We ran GAM on Ba2Ca2SiGeS8 [Pm] and found that its ΔE_f is -1.34 eV atom⁻¹.
We ran r²SCAN with hybrid band edges on a film of Hf0.7In0.3O1.85 on 4H-SiC (remark: a learned potential made the glass) and found that its valence band lineup (semiconductor measured from the insulator) is 2.181 eV.
When the nickel rhodium telluride NiRh2Te4 [C2/m] is calculated with r²SCAN (remark: metallic, and in good metals electrons carry most of the heat), the B/G ratio is 2.05, the speed of longitudinal sound waves is 3.86 km s⁻¹, the S-wave velocity V_S is 2.10 km s⁻¹, the mean sound velocity v_m is 2.34 km s⁻¹, the θ_D is 250 K and the minimum lattice thermal conductivity is 0.58 W/m·K.
We ran r²SCAN on intermetallic Zr5RhCu4 [P4/mmm] and found that its intraband plasma frequency is 3.33 eV, its rms band velocity at the Fermi level is 3.33 ×10⁵ m/s, its figure of merit ρ_0λ is 16.2 ×10⁻¹⁶ Ω m², its lowest Drude plasma frequency is 1.29 eV, its ħω_p (max) is 3.98 eV and its resistivity × MFP along the best axis is 11.5 ×10⁻¹⁶ Ω m².
We ran r²SCAN+rVV10 on C12H18N2O2 [C2/c] and found that its zz component of the O electric-field-gradient tensor in its principal axis system is 14.8 ×10²¹ V/m², its O quadrupolar asymmetry parameter η_Q is 0.60, its size of the O NMR quadrupolar coupling C_Q is 9.16 MHz, its highest nuclear quadrupole resonance frequency of oxygen is 2.59 MHz, its zz component of the N electric-field-gradient tensor in its principal axis system is -9.27 ×10²¹ V/m² and its N quadrupolar asymmetry parameter η_Q is 0.03.
We ran r²SCAN+rVV10 on I4/mmm TiH2(112) on Ia-3d Gd3Ga5O12(110) and found that its smallest cross-interface atomic separation is 1.74 Å and its interfacial dipole energy is 0.35 eV.
We ran r²SCAN+rVV10 on Cs10CrO5(N3)5F [P1] and found that its bulk modulus is 17 GPa.
When the hafnium tantalum carbide HfTa2C3 [Immm] is calculated with r²SCAN, the superconducting energy gap is 0.80 meV, the relative spread of the superconducting gap is 29 %, the London magnetic penetration depth is 37 nm, the coherence length ξ is 140 nm, the γ (with electron-phonon mass enhancement) is 6.1 mJ/(K² mol of formula units) and the DOS at E_F summed over both spin channels is 0.26 per eV per atom.